Calculated properties

r²SCAN gives tetragonal TaMoGa (space group I4mm) a nearest neighbours (Ta–Mo) of 2.75 Å and a nearest neighbours (Mo–Ga) of 2.77 Å.
HSE gives trigonal Ca3Cu2Zn2As4(0001) (space group P-3m1) (Zn termination above As, from the bulk band edges) a surface electron affinity of 3.21 eV.
r2SCAN+rVV10 predicts that Cu2SiTe2Se (space group Cc) has a volume of 23.8 Å³/atom.
r²SCAN gives monoclinic Mg2Ni2Ga3 (space group C2/m) a states at the Fermi level per eV per atom of its element (Ni 3d) of 0.30, a states at the Fermi level per eV per atom of its element (Ga 4s) of 0.037 and a states at the Fermi level per eV per atom of its element (Ga 4p) of 0.28.
r2SCAN+rVV10 gives cubic CaY2S4 (space group Fd-3m) (at a temperature of 600 K) a frequency below which heat is carried (50%) of 42 cm-1 and a frequency below which heat is carried (90%) of 126 cm-1.
r2SCAN+rVV10 predicts that the SnO2-terminated cubic perovskite-structured BaSnO3(001)/CuZn(110) interface has a spacing of 2.00 Å.
r2SCAN+rVV10 predicts that monoclinic LiY3MgAs4(10-3) (space group P2/m) (remark: perhaps lowered by a distortion) has a surface energy of 0.92 J/m2.
r2SCAN+rVV10 gives non-crystalline Ga13Ge25Sb32S30 (remark: a learned potential made the glass) a density of 4.82 g/cm³.
r²SCAN gives monoclinic Ta2NbC2 (space group C2/c) an interband ε2 (0.5 eV) of 32, an interband ε2 (0.75 eV) of 26, an interband ε2 (1 eV) of 22, an interband ε2 (1.25 eV) of 21, an interband ε2 (1.5 eV) of 23 and an interband ε2 (2 eV) of 22.
r²SCAN gives orthorhombic V2Ni2Ga (space group Cmmm) (remark: metallic, and in good metals electrons carry most of the heat) a bulk over shear modulus of 3.58, a longitudinal sound speed of 5.42 km/s, a transverse sound speed of 2.45 km/s, a mean sound speed of 2.76 km/s, a Debye temperature of 356 K and a minimum lattice thermal conductivity of 1.1 W/(m K).
r2SCAN+rVV10 gives trigonal SbSiTe4 (space group P-3) a volume of 33.8 Å³/atom.
r2SCAN+rVV10 predicts that monoclinic Pd5B2(201)/trigonal BaMg2Bi2(10-11) has a shortest distance across of 2.54 Å.
HSE gives a F–Al defect pair (F_O–Al_Zr) in monoclinic ZrO2 (space group P2_1/c) (remark: shallow levels aren't counted) a highest stable charge of 1 e and a lowest stable charge of 0 e.
r²SCAN predicts that trigonal TiVC (space group P3m1) has a net magnetic moment of 0.22 μB/atom.
HSE predicts that a Pt substitutional on Si (Pt_Si) in Cr3Si-type Nb3Si (1 out of 8) has a substitution energy of -0.37 eV.
r2SCAN+rVV10 predicts that orthorhombic RaCuCmS3 (space group Cmcm) has a sizes of spin moments (with spin-orbit coupling, Cm) of 6.45 μB.
r2SCAN+U predicts that FrMnFeF6 (space group Imma) has a net magnetic moment of 0.00 μB/atom.
HSE gives In5GaP5As (space group P3m1) (-2% biaxial strain in the (11-20) plane) a calculated band gap of 0.91 eV.
r²SCAN gives orthorhombic AgScF4 (space group Cmmm) a calculated band gap of 3.07 eV.
r2SCAN+rVV10 with HSE06 band edges gives an orthorhombic Mo2C(010) contact to zinc-blende BN(110) (remark: this method failed a lab check: a barrier's change between two metals on one substrate) an electron barrier of 3.26 eV and a hole barrier of 2.53 eV.
r²SCAN gives cubic Na10Be4Si4O17 (space group P-43m) a formation energy of -2.59 eV/atom.
GGA-PBEsol predicts that tetragonal Ga2S3 (space group I4_1md) (uniaxially strained by +1% along [001]) has a hole mass (harmonic mean over directions) of 0.600 m_e, an energy relative to the unstrained cell of 0.226 meV/atom and a uniaxial stress, positive in tension of 0.496 GPa.
r²SCAN gives monoclinic Zr2NiRh (space group P2_1/m) a states at the Fermi level per eV per atom of its element (Zr 4d) of 0.93, a states at the Fermi level per eV per atom of its element (Ni 3d) of 0.31 and a states at the Fermi level per eV per atom of its element (Rh 4d) of 0.22.
r2SCAN+rVV10 shifted to the HSE06 gap predicts that KLi2AcSb2 (space group P-3m1) has a refractive index at 589 nm (across c) of 4.81 and a refractive index at 589 nm (along c) of 3.49.
r2SCAN+U+rVV10 predicts that KCdCo2Cl8 (space group P-1) has a field gradient Vzz (Co) of -5.58 ×10²¹ V/m², a field gradient's asymmetry (Co) of 0.07, a quadrupole coupling size (Co) of 56.7 MHz and a highest NQR line (Co) of 12.1 MHz.
GGA-PBEsol gives cubic AlIn3P4 (space group Pm-3m) a lowest optical phonon at the zone centre (negative if imaginary) of 42.08 cm⁻¹.
r²SCAN gives tetragonal BaTiN2 (space group P4/nmm) (at a temperature of 600 K) a cubic forces at classical thermal displacements percent of harmonic of 20, a four phonon percent of heat carrying phonons scattering of 10 and a tunnelling percent of conductivity of 6.
r²SCAN predicts that trigonal Ca2(CN2)F2 (space group P-3m1) has a distance to the next valence band of 0.00 eV.
r2SCAN+U predicts that RbCeZn2Br8 (space group R-3) has a field gradient Vzz (Rb) of 1.52 ×10²¹ V/m², a field gradient's asymmetry (Rb) of 0.00, a quadrupole coupling size (Rb) of 4.92 MHz, a highest NQR line (Rb) of 2.46 MHz, a field gradient Vzz (Zn) of -4.31 ×10²¹ V/m² and a field gradient's asymmetry (Zn) of 0.00.
r²SCAN predicts that tetragonal CdO (space group I4/mcm) (at a temperature of 300 K) has a lattice thermal conductivity within one 100 nm grain (a) of 3.2 W/(m K), a lattice thermal conductivity within one 100 nm grain (b) of 3.2 W/(m K) and a lattice thermal conductivity within one 100 nm grain (c) of 6.6 W/(m K).
r²SCAN gives orthorhombic SrMgAu2Ge (space group Imm2) an electrons per atom (filled shells, Au 5d) of 9.8, a band centre from the Fermi level (filled shells, Au 5d) of -4.79 eV, an electrons per atom (filled shells, Ge 4s) of 1.7, a band centre from the Fermi level (filled shells, Ge 4s) of -8.53 eV, an electrons per atom (filled shells, Ge 4p) of 3.7 and a band centre from the Fermi level (filled shells, Ge 4p) of -2.62 eV.
r²SCAN predicts that tetragonal PuCuPO (space group P4/nmm) has a sizes of spin moments (with spin-orbit coupling, Pu) of 3.74 μB and a net spin moment (with spin-orbit coupling) of 4.01 μB per formula unit.